| formula | space group | system | functional | valence-band deformation potential [eV] |
|---|---|---|---|---|
| triclinic SiAsS | P-1, triclinic | - | strained cells' levels (r2SCAN, without spin-orbit coupling) | 3.1 |
| monoclinic TlCuPSe3 | P21/c, monoclinic | - | strained cells' levels (r2SCAN, without spin-orbit coupling) | 1.0 |
| orthorhombic Mg2ZnSe2S | Cmc21, orthorhombic | - | strained cells' levels (r2SCAN, without spin-orbit coupling) | 2.4 |
| tetragonal AuAlGeSe4 | I-4, tetragonal | temperature: 600, bands: hse06, carriers: holes, doping: 19 | strained cells' levels (r2SCAN, without spin-orbit coupling) | 1.3 |
| rhombohedral TiGeO3 | R-3, rhombohedral | - | strained cells' levels (r2SCAN, without spin-orbit coupling) | 1.8 |
| orthorhombic Bi2S3 | Pnma, orthorhombic | - | strained cells' levels (r2SCAN, without spin-orbit coupling) | 1.6 |
| tetragonal Hg2GeSiP4 | I-4, tetragonal | - | strained cells' levels (r2SCAN, without spin-orbit coupling) | 1.3 |
| In4S3 | Pnnm | temperature: 900, bands: hse06, carriers: holes, doping: 19 | strained cells' levels (r2SCAN, without spin-orbit coupling) | 2.6 |
| tetragonal CsN3 | I4/mcm, tetragonal | temperature: 600, bands: hse06, carriers: holes, doping: 19 | strained cells' levels (r2SCAN, without spin-orbit coupling) | 0.6 |
| tetragonal BiCuOSe | P4/nmm, tetragonal | temperature: 600, bands: hse06, carriers: holes, doping: 19 | strained cells' levels (r2SCAN, without spin-orbit coupling) | 1.1 |
| Tl2CuCdScTe4 | C2/m | - | strained cells' levels (r2SCAN, without spin-orbit coupling) | 1.4 |
| tetragonal Cu2GaBS4 | I-4, tetragonal | temperature: 600, bands: hse06, carriers: holes, doping: 19 | strained cells' levels (r2SCAN, without spin-orbit coupling) | 1.2 |
| monoclinic Ag2BeGeO4 | Pc, monoclinic | temperature: 300, bands: hse06, carriers: holes, doping: 19 | strained cells' levels (r2SCAN, without spin-orbit coupling) | 2.3 |
| SrSn2O3 | Pnma | - | strained cells' levels (r2SCAN, without spin-orbit coupling) | 1.9 |